crystal	symmetry	theory	result
Co$_{6}$WTa	P$\bar{6}$m2	SevenNet-l3i5 (machine-learned potential)	Voigt–Reuss–Hill shear modulus 76.24 GPa; aggregate Young's modulus Y (VRH) 210.3 GPa; elastic stiffness coefficient c$_{11}$ 402.7 GPa; elastic stiffness coefficient c$_{12}$ 249.5 GPa; elastic stiffness coefficient c$_{13}$ 212.4 GPa; elastic stiffness coefficient c$_{33}$ 453.5 GPa
ordered Nb$_{0.5}$Ta$_{0.5}$Mo	Fm$\bar{3}$m	PET-OMAD-S (machine-learned potential)	Voigt–Reuss–Hill shear modulus 53.96 GPa; aggregate Young's modulus Y (VRH) 149.0 GPa; elastic stiffness coefficient c$_{11}$ 317.7 GPa; elastic stiffness coefficient c$_{12}$ 152.8 GPa; elastic stiffness coefficient c$_{44}$ 40.36 GPa; isotropic Poisson ratio (VRH) 0.381
GaIn$_{2}$As$_{2}$Sb	I$\bar{4}$m2	PBEsol	Voigt–Reuss–Hill shear modulus 25.97 GPa; aggregate Young's modulus Y (VRH) 67.03 GPa; elastic stiffness coefficient c$_{11}$ 92.29 GPa; elastic stiffness coefficient c$_{12}$ 26.03 GPa; elastic stiffness coefficient c$_{13}$ 41.56 GPa; elastic stiffness coefficient c$_{33}$ 76.93 GPa
MoWTaN$_{3}$	P3m1	SevenNet-0 (machine-learned potential)	Voigt–Reuss–Hill shear modulus 99.59 GPa; aggregate Young's modulus Y (VRH) 273.8 GPa; elastic stiffness coefficient c$_{11}$ 505.3 GPa; elastic stiffness coefficient c$_{12}$ 316.3 GPa; elastic stiffness coefficient c$_{13}$ 228.4 GPa; elastic stiffness coefficient c$_{33}$ 727.7 GPa